CaCd2ZnS4 (R3m); HISS; volume of the conventional unit cell (hexagonal axes, Z = 3): 599.3 Å³